| compound | space group | method | result |
|---|---|---|---|
| Sc3RhIn2GaGe2 | Amm2 | r²SCAN | Vzz(Ga) -9.70 ×10²¹ V/m²; electric field gradient asymmetry η at the gallium nucleus 0.38; magnitude of the Ga quadrupole coupling constant 40.1 MHz; frequency of the uppermost Ga NQR line 20.5 MHz; Vzz(Ge) -7.82 ×10²¹ V/m²; electric field gradient asymmetry η at the germanium nucleus 0.10 |
| Zr2TiPd3 | Cmmm | r²SCAN | Vzz(Zr) -1.63 ×10²¹ V/m²; electric field gradient asymmetry η at the zirconium nucleus 0.39; magnitude of the Zr quadrupole coupling constant 6.92 MHz; frequency of the uppermost Zr NQR line 2.02 MHz; Vzz(Ti) 2.01 ×10²¹ V/m²; electric field gradient asymmetry η at the titanium nucleus 0.06 |
| CuMn2Br6 | Ibam | r2SCAN+U+rVV10 | Vzz(Cu) -12.2 ×10²¹ V/m²; electric field gradient asymmetry η at the copper nucleus 0.01; magnitude of the Cu quadrupole coupling constant 64.7 MHz; frequency of the uppermost Cu NQR line 32.4 MHz; Vzz(Mn) 2.12 ×10²¹ V/m²; electric field gradient asymmetry η at the manganese nucleus 0.42 |
| BaGe₄O₉ (barium tetragermanate) | P321 | r²SCAN | Vzz(Ba) 15.8 ×10²¹ V/m²; electric field gradient asymmetry η at the barium nucleus 0.61; magnitude of the Ba quadrupole coupling constant 89.9 MHz; frequency of the uppermost Ba NQR line 47.6 MHz |
| MoNdBa₂O₆ | C2/m | r2SCAN+U | Vzz(Ba) -2.70 ×10²¹ V/m²; electric field gradient asymmetry η at the barium nucleus 0.75; magnitude of the Ba quadrupole coupling constant 15.4 MHz; frequency of the uppermost Ba NQR line 8.41 MHz; Vzz(Mo) 6.57 ×10²¹ V/m²; electric field gradient asymmetry η at the molybdenum nucleus 0.13 |
| Sn₂GeSe₃ | Immm | r2SCAN+rVV10 | Vzz(Sn) -1.27 ×10²¹ V/m²; Vzz(Ge) 2.62 ×10²¹ V/m²; electric field gradient asymmetry η at the germanium nucleus 0.04; magnitude of the Ge quadrupole coupling constant 12.4 MHz; frequency of the uppermost Ge NQR line 2.07 MHz |
| Y2MgF8 | C2/m | r²SCAN | Vzz(Y) 8.22 ×10²¹ V/m²; electric field gradient asymmetry η at the yttrium nucleus 0.72; Vzz(Mg) -2.11 ×10²¹ V/m²; electric field gradient asymmetry η at the magnesium nucleus 0.23; magnitude of the Mg quadrupole coupling constant 10.1 MHz; frequency of the uppermost Mg NQR line 3.01 MHz |
| In₂PtYb | Cmcm | r²SCAN | Vzz(In) 7.76 ×10²¹ V/m²; electric field gradient asymmetry η at the indium nucleus 0.37; magnitude of the In quadrupole coupling constant 145 MHz; frequency of the uppermost In NQR line 23.9 MHz |
| C₄H₁₄Cl₂N₂ | P2₁/c | r2SCAN+rVV10 | Vzz(N) 1.66 ×10²¹ V/m²; electric field gradient asymmetry η at the nitrogen nucleus 0.22; magnitude of the N quadrupole coupling constant 0.819 MHz; frequency of the uppermost N NQR line 0.659 MHz; Vzz(Cl) -1.70 ×10²¹ V/m²; electric field gradient asymmetry η at the chlorine nucleus 0.71 |
| AuPr₂P₂O | C2/m | r²SCAN | Vzz(O) 0.46 ×10²¹ V/m²; magnitude of the O quadrupole coupling constant 0.284 MHz; frequency of the uppermost O NQR line 0.083 MHz |
| SnMgPb₂Cl₈ | P2/m | r2SCAN+rVV10 | Vzz(Pb) 3.52 ×10²¹ V/m²; electric field gradient asymmetry η at the lead nucleus 0.80; Vzz(Mg) 0.24 ×10²¹ V/m²; electric field gradient asymmetry η at the magnesium nucleus 0.59; magnitude of the Mg quadrupole coupling constant 1.14 MHz; frequency of the uppermost Mg NQR line 0.322 MHz |
| Bi₂Ca₃Li₃Sb | P6̄2m | r2SCAN+rVV10 | Vzz(Sb) -2.69 ×10²¹ V/m²; electric field gradient asymmetry η at the antimony nucleus 0.00; magnitude of the Sb quadrupole coupling constant 35.3 MHz; frequency of the uppermost Sb NQR line 10.6 MHz |